Computed values

DFT-r2SCAN predicts that cubic TiCr₂In (space group No. 225) has a formation enthalpy of 0.04 eV atom⁻¹.
TM predicts that InAu2Sb (space group Pm) has an electronic DOS in a window of about ±0.4 eV centered on the Fermi energy of 0.408 states/eV per atom.
DFT-r2SCAN predicts that tetragonal CaPd₄Zn₈ (space group No. 139) has a Pd 4d electron count per atom (filled states) of 9.6, a normalized first moment of the occupied Pd 4d projected density of states about EF of -3.47 eV, a Zn 3d electron count per atom (filled states) of 10 and a normalized first moment of the occupied Zn 3d projected density of states about EF of -7.52 eV.
r2SCAN+rVV10 gives hexagonal silver orthoborate (space group No. 194) a C_abs/V of a small sphere in water (400–700 nm) of 6.2 μm²/μm³ and a C_abs/V of a small sphere in water (700–1350 nm) of 2.6 μm²/μm³.
r2SCAN+rVV10 predicts that CsGaH (space group C2/m) has a monolayer thickness excluding van der Waals radii of 3.74 Å, a basal spacing of the crystal of 5.66 Å and a minimum interatomic separation between neighbouring layers of 3.96 Å.
r2SCAN+U and HSE06 gives Na2Mn2O3 (space group P43212) an ωLO,max of 640 cm^-1.
r2SCAN+rVV10 predicts that AlP3N3Cl9 (space group Pmn21) has a P–N nearest-neighbor distance of 1.56 Å, an Al–N nearest-neighbor distance of 1.97 Å, a P–Cl nearest-neighbor distance of 1.97 Å and an Al–Cl nearest-neighbor distance of 2.12 Å.
r2SCAN shifted to the HSE06 gap with spin–orbit coupling gives monoclinic KTlMgBr₄ (space group No. 11) a threshold energy for direct absorption of 1 per micrometer of 4.70 eV, a theoretical offset of the absorption onset above the band gap of 0.09 eV, a threshold energy for direct absorption of 10 per micrometer of 4.79 eV, a 589 nm absorption coefficient due to k-conserving transitions of 0.00 per μm and a limiting efficiency of a 0.5-micrometre-thick solar cell based on the direct absorption spectrum of 0.0 %.